First-principles data

Formula, Space group, Case, Functional, Result
Hf4Co2Cu, R-3m, -, optB88-vdW, DOS near E_F (about ±0.2 eV) 1.031 states/eV per atom
Sc3P2, Pnma, -, r2SCAN+rVV10, "ratio of the two largest principal plasma energies (smaller/larger) 0.52; solar absorption efficiency of a flat surface 57 %; T_vis (daylight, 10 nm thick film) 51 %; negative of the ratio of the real to the imaginary part of the permittivity at 633 nm 0.00; power reflection coefficient at 633 nm 31 %; polarization contrast in reflectance at 633 nm 5 points"
Na3AsBr6, P2_1/c, -, r2SCAN+rVV10, minimum arsenic–bromine bond distance d_min 2.64 Å; minimum sodium–bromine bond distance d_min 2.86 Å
V4AuSiC2, P-6m2, -, r²SCAN, reflectance at a wavelength of 450 nm 51 %; reflectance at a wavelength of 550 nm 51 %; reflectance at a wavelength of 633 nm 60 %; reflectance at a wavelength of 650 nm 61 %
indium(III) bromide, C2/m, -, r2SCAN+rVV10 and r2SCAN, conduction-band Fröhlich electron–phonon coupling constant 1.85; electron polaron binding energy 40 meV; e⁻ polaron eff. mass 0.55 mₑ; hole Fröhlich coupling constant 4.02; polaronic binding energy of a hole 89 meV; polaron effective mass m_p* (holes) 5.0 mₑ
RbZn2(BO3)Cl2, R32, vacant Cl site (VCl), HSE06, ε(+1/0) − E_v 4.13 eV; E_c − ε(+1/0) 1.48 eV; ε(0/−1) − E_v 4.63 eV; E_c − ε(0/−1) 0.97 eV
Na2LiZnBr5, Cmc2_1, -, r2SCAN+rVV10 shifted to the HSE06 gap, "refractive index along the a axis at 589 nm 1.83; n (E ∥ b, λ = 589 nm) 1.83; index of refraction for c-polarized light (589 nm) 1.85"
Mn3Au11, C2/m, -, LDA, DOS near E_F (about ±0.4 eV) 0.345 states/eV per atom; spin polarization P close to the Fermi level -13.84 %; maximum local spin moment 3.851 μ_B